Calculations on LaAu2Al4Si [P4/nmm] with r²SCAN yield a product of resistivity and electron mean free path along the least favourable axis of 38.1 ×10⁻¹⁶ Ω m².
With r²SCAN, we obtain for Sr2PdIn7 [P-4m2, no. 115] a product of resistivity and electron mean free path along the least favourable axis of 34.5 ×10⁻¹⁶ Ω m².
Calculations on MnP-type PdGe [Pnma] with r²SCAN yield a product of resistivity and electron mean free path along the least favourable axis of 19.6 ×10⁻¹⁶ Ω m².
Calculations on Hf3Co8Zn [R3m, no. 160] with r²SCAN yield a product of resistivity and electron mean free path along the least favourable axis of 17.7 ×10⁻¹⁶ Ω m² and a current spin polarization of 58 %.
Calculations on Sc6Ni2Ga [Immm] with r²SCAN yield a product of resistivity and electron mean free path along the least favourable axis of 41.5 ×10⁻¹⁶ Ω m².
Calculations on LaSc2MgAu4 [R-3m, no. 166] with r²SCAN yield a product of resistivity and electron mean free path along the least favourable axis of 21.9 ×10⁻¹⁶ Ω m².
With r²SCAN, we obtain for CaLaRu2Sn2 [P4mm] a product of resistivity and electron mean free path along the least favourable axis of 36.5 ×10⁻¹⁶ Ω m².
With r²SCAN, we obtain for PrFeGe3 [I4mm, no. 107] a product of resistivity and electron mean free path along the least favourable axis of 28.1 ×10⁻¹⁶ Ω m² and a current spin polarization of 55 %.
Calculations on MgZr3Co8 [R3m, no. 160] with r²SCAN yield a product of resistivity and electron mean free path along the least favourable axis of 17.8 ×10⁻¹⁶ Ω m² and a current spin polarization of 49 %.
Calculations on Nb2Te3 [C2/m] with r²SCAN+rVV10 yield a product of resistivity and electron mean free path along the least favourable axis of 75.5 ×10⁻¹⁶ Ω m².
With r²SCAN, we obtain for Ca2RhIr3Ge4 [P-4m2, no. 115] a product of resistivity and electron mean free path along the least favourable axis of 60.4 ×10⁻¹⁶ Ω m².
With r²SCAN+rVV10, we obtain for Ho2Sb5 [P21/m, no. 11] a product of resistivity and electron mean free path along the least favourable axis of 170 ×10⁻¹⁶ Ω m².
With r²SCAN, we obtain for SrYIn [P4/nmm, no. 129] a product of resistivity and electron mean free path along the least favourable axis of 74.9 ×10⁻¹⁶ Ω m².
With r²SCAN, we obtain for alpha-TiPt a product of resistivity and electron mean free path along the least favourable axis of 18.4 ×10⁻¹⁶ Ω m².
With r²SCAN, we obtain for YMg4In2 [P42/mnm] a product of resistivity and electron mean free path along the least favourable axis of 20.0 ×10⁻¹⁶ Ω m².
Calculations on TiFeP [P21/m, no. 11] with r²SCAN yield a product of resistivity and electron mean free path along the least favourable axis of 39.4 ×10⁻¹⁶ Ω m² and a current spin polarization of -14 %.
With r²SCAN, we obtain for ErCo9Si2 [I41/amd, no. 141] a product of resistivity and electron mean free path along the least favourable axis of 21.5 ×10⁻¹⁶ Ω m² and a current spin polarization of 57 %.
With r²SCAN, we obtain for ScNi2Zn4 [I4/mmm, no. 139] a product of resistivity and electron mean free path along the least favourable axis of 16.5 ×10⁻¹⁶ Ω m².
With r²SCAN, we obtain for GaSn4 [C2/m, no. 12] a product of resistivity and electron mean free path along the least favourable axis of 13.1 ×10⁻¹⁶ Ω m².
With r²SCAN, we obtain for CrPt2Cu [I4/mmm, no. 139] a product of resistivity and electron mean free path along the least favourable axis of 43.6 ×10⁻¹⁶ Ω m².
Calculations on InGa2SnS6 [C2/c, no. 15] with r²SCAN yield a product of resistivity and electron mean free path along the least favourable axis of 336 ×10⁻¹⁶ Ω m².
With r²SCAN, we obtain for Y5Ge4 [Cmce, no. 64] a product of resistivity and electron mean free path along the least favourable axis of 324 ×10⁻¹⁶ Ω m².
Calculations on CaCu2Al3 [Cmcm, no. 63] with r²SCAN yield a product of resistivity and electron mean free path along the least favourable axis of 52.2 ×10⁻¹⁶ Ω m².
With r²SCAN, we obtain for BaCuZn4 [C2/m, no. 12] a product of resistivity and electron mean free path along the least favourable axis of 22.9 ×10⁻¹⁶ Ω m².
With r²SCAN, we obtain for Zr10GeSb6 [P-31m, no. 162] a product of resistivity and electron mean free path along the least favourable axis of 36.8 ×10⁻¹⁶ Ω m².
Calculations on ScZr6Fe2 [C2/m, no. 12] with r²SCAN yield a product of resistivity and electron mean free path along the least favourable axis of 43.0 ×10⁻¹⁶ Ω m².
Calculations on BaCu5AgP2 [P4/mmm, no. 123] with r²SCAN yield a product of resistivity and electron mean free path along the least favourable axis of 27.0 ×10⁻¹⁶ Ω m².
Calculations on La12YAl3 [P4/mmm, no. 123] with r²SCAN yield a product of resistivity and electron mean free path along the least favourable axis of 23.7 ×10⁻¹⁶ Ω m².
Calculations on Ba2PtSn2 [C2/m, no. 12] with r²SCAN yield a product of resistivity and electron mean free path along the least favourable axis of 89.2 ×10⁻¹⁶ Ω m².
Calculations on URuH5 [Immm, no. 71] with r²SCAN yield a product of resistivity and electron mean free path along the least favourable axis of 335 ×10⁻¹⁶ Ω m².
With r²SCAN, we obtain for CaMg2Sn2 [I4/mmm, no. 139] a product of resistivity and electron mean free path along the least favourable axis of 36.0 ×10⁻¹⁶ Ω m².
Calculations on ScCo3P2 [C2/m, no. 12] with r²SCAN yield a product of resistivity and electron mean free path along the least favourable axis of 82.5 ×10⁻¹⁶ Ω m² and a current spin polarization of -7 %.